| compound | space group | system | functional | largest local magnetic moment (spin contribution) [μB] |
|---|---|---|---|---|
| KGdPdO$_3$ | #12 | (1 0 0)-oriented surface, t$_{film}$ = 18.8 Å | DFT-r2SCAN | 6.748 |